First-principles data

## FeTe2O5Br [P2_1/c]
LAK results
volume of the unit cell (Z = 8): 1272 Å³

## BiAuAg2 [F-43m]
DFT (PBEsol) results
volume of the conventional unit cell: 319.9 Å³
number of atoms in the cell: 16

## AgBiI4 [P2/m]
r²SCAN+rVV10 results
unit cell volume (Z = 1): 226.9 Å³

## Fe3Mn [C2/m]
MEAM (force field) results
conventional cell volume (8 atoms): 95.44 Å³

## Ni2ThGe2 [P4/nmm]
r2SCAN meta-GGA results
volume of the conventional unit cell: 165.8 Å³
number of formula units Z: 2

## NiCu2O4 [Imma]
SevenNet-0 (machine-learned potential) results
remark: doubtful: it relaxed to a cell whose proportions differ from the given one's by over 8%
volume of the conventional unit cell (28 atoms): 285.8 Å³

## boron nitride [P-6m2]
vdW-DF results
volume of the conventional unit cell (Z = 2): 38.01 Å³
volume per atom: 9.504 Å³

## Zn2MgBeTe4 [P-42m]
r²SCAN0 results
conventional cell volume (8 atoms): 223.6 Å³

## Ni4Zr2HfGe2Si2 [Immm]
HSE06 hybrid DFT results
cell volume: 316.5 Å³
number of formula units Z: 2
volume per atom: 14.39 Å³

## CuTiMg2 [I4/mmm]
HSE06 hybrid DFT results
cell volume V (Z = 4): 281.4 Å³

## MgHgCd2Te4 [Pmm2]
r²SCAN+D3(BJ)+SOC results
cell volume V: 273.6 Å³
number of formula units Z: 1
volume per atom: 34.20 Å³

## Sn6V2Nb [C222]
r2SCAN meta-GGA results
unit cell volume: 366.1 Å³
number of formula units Z: 2
volume per atom: 20.34 Å³

## CdMg3Se4 [Cm]
TPSS results
volume of the conventional unit cell (16 atoms): 439.7 Å³

## In2AgLiSe4 [I-4]
DFT (PBEsol) results
cell volume (16 atoms): 424.6 Å³
volume per atom: 26.54 Å³

## RhCa8 [Fm-3m]
r2SCAN meta-GGA results
unit cell volume: 1408 Å³
number of atoms in the cell: 36

## IrZrSc3 [C2/m]
r2SCAN meta-GGA results
volume of the unit cell: 421.6 Å³
number of formula units Z: 4
volume per atom: 21.08 Å³

## AgScInO4H [P2_1/m]
r2SCAN meta-GGA results
volume of the conventional unit cell: 200.3 Å³
number of atoms in the cell: 16

## LiVS2 [P-3m1]
DFT-LDA results
volume of the conventional unit cell (Z = 1): 55.42 Å³

## SnPtSSe3 [P3m1]
PBE+D3(BJ) results
volume of the unit cell: 131.4 Å³
number of formula units Z: 1

## cubic pyrochlore calcium pyroniobate
HSE06 hybrid DFT results
volume of the unit cell (Z = 8): 1129 Å³

## Rh4Ru6La10NaSi8O [Amm2]
r2SCAN meta-GGA results
conventional cell volume (Z = 2): 1335 Å³

## CuGeTe [Pmn2_1]
r²SCAN+SOC results
conventional cell volume: 127.2 Å³
number of atoms in the cell: 6

## srebrodolskite (dicalcium ferrite)
r²SCAN+U results
conventional cell volume: 447.8 Å³
number of atoms in the cell: 36

## PbGa2GeTe2 [C2/m]
r²SCAN+D3(BJ) results
unit cell volume (24 atoms): 737.6 Å³